| Crystal | Space group | Case | Functional | Remark | Result |
|---|---|---|---|---|---|
| Ga7P2As3Sb2 | R3m | - | PBEsol | - | bulk modulus B0 65 GPa |
| 3R-MoS2 | R3m | - | r2SCAN and r2SCAN+rVV10 | signs depend on the cell's orientation | Pockels coefficient r33 1.47 pm/V; Pockels coefficient r22 0.15 pm/V; Pockels coefficient r51 0.14 pm/V; Pockels coefficient r13 0.06 pm/V |
| Ca8Co | Fm-3m | +1.5% uniaxial strain along [110], other dimensions held | GAM | - | strain energy 0.702 meV per atom; axial stress under uniaxial loading (tensile positive) 0.538 GPa |
| InV3O9 | C2/c | electrons | r2SCAN + spin-orbit coupling | - | maximum power factor divided by relaxation time at 300 K 6.9 ×10¹⁰ W/(m K² s); maximum power factor divided by relaxation time at 900 K 8.3 ×10¹⁰ W/(m K² s) |